Computed values

Co4PtNi (P6/mmm, hexagonal) / PBEsol / volume of the conventional unit cell (Z = 1): 68.42 Å³ / volume per atom: 11.40 Å³
face-centered cubic Re / PBE / volume of the unit cell (4 atoms): 59.92 Å³
Cu6Sn5 (C2/c, monoclinic) / r2SCAN / unit cell volume (Z = 4): 776.5 Å³
Be (P63/mmc, hexagonal) / r2SCAN / unit cell volume: 15.81 Å³ / number of atoms in the cell: 2